CoAu6 (R-3m, no. 166); GGA-PBEsol; unit cell volume (hexagonal axes, Z = 3): 340.1 Å³
B2 TaRu; RPBE; unit cell volume: 32.44 Å³; number of atoms in the cell: 2
Au5ZnAl2 (C2/c, no. 15); r²SCAN; unit cell volume: 564.8 Å³; number of formula units Z: 4; volume per atom: 17.65 Å³
In2GaAl3N6 (P3m1, no. 156); PET-OMat-S (machine-learned potential); unit cell volume: 150.5 Å³; number of formula units Z: 1
Y6MoO12 (R-3, no. 148); r2SCAN+D3(BJ); unit cell volume (hexagonal axes): 761.5 Å³; number of atoms in the cell: 57
Sr5Zn2Bi5 (C2/m, no. 12); r2SCAN+rVV10; unit cell volume (24 atoms): 787.4 Å³
CGeSi4 (P3m1); r²SCAN; unit cell volume: 207.2 Å³; number of atoms in the cell: 12; volume per atom: 17.27 Å³
Hf4CrFe3 (P4/mmm, no. 123); GGA-PBEsol; unit cell volume (8 atoms): 122.4 Å³
SbSn2 (P2); GGA-PBEsol; unit cell volume (Z = 4): 328.0 Å³
K2SnBr4 (C2/m, no. 12); HSE; unit cell volume: 510.0 Å³; number of formula units Z: 2; volume per atom: 36.43 Å³
alpha-USi2; HSE06+D3; unit cell volume (12 atoms): 214.4 Å³; volume per atom: 17.87 Å³
GaAlNSb (R3m, no. 160); DFT-LDA; unit cell volume (hexagonal axes): 217.8 Å³; number of formula units Z: 3; volume per atom: 18.15 Å³
Co3Ni3Cu10 (Cmmm, no. 65); PET-OMat-S (machine-learned potential); unit cell volume (Z = 2): 366.2 Å³
Zn2GeO4 (Imma, no. 74); DFT-LDA; unit cell volume: 571.7 Å³; number of formula units Z: 8; volume per atom: 10.21 Å³
CaMg2Al2Se6 (P1); PET-OMat-S (machine-learned potential); unit cell volume (Z = 1): 316.7 Å³; volume per atom: 28.79 Å³
CrMn2Pt (Fm-3m); GGA-PBEsol (remark: doubtful); unit cell volume: 210.2 Å³; number of formula units Z: 4
HgBe4STe4 (R3m); GGA-PBEsol; unit cell volume (hexagonal axes, 30 atoms): 676.7 Å³
HgBa2CuO4 (P4/mmm); GGA-PBEsol; unit cell volume (8 atoms): 142.2 Å³
Cu2Al3 (P-3m1, no. 164); EAM (force field); unit cell volume: 79.78 Å³; number of formula units Z: 1
TaPt8 (I4/mmm, no. 139); TM; unit cell volume: 273.6 Å³; number of atoms in the cell: 18
LaCuNiP2 (I-4m2, no. 119); DFT-LDA; unit cell volume: 154.6 Å³; number of formula units Z: 2
Zn2SnSiO6 (R3, no. 146); r²SCAN; unit cell volume (hexagonal axes): 293.8 Å³; number of atoms in the cell: 30
PaF4 (P-42_1c, no. 114); r²SCAN; unit cell volume: 137.9 Å³; number of formula units Z: 2
AlB4N4P (R3m, no. 160); GGA-PBE; unit cell volume (hexagonal axes): 240.6 Å³; number of atoms in the cell: 30